Computed values

formula & symmetry & theory & energy above hull [meV/atom] & cohesive energy [eV/atom] & states at Fermi level [per eV per atom] & unenhanced Sommerfeld coefficient [mJ/(mol K²)] & density [g/cm³] & formation energy with spin-orbit coupling [eV/atom] \\
\hline
tetragonal BiMnO₆Pt & #102 & DFT-r2SCAN & 140 & 4.29 & 0.15 & 3.15 & 8.81 & -1.114 \\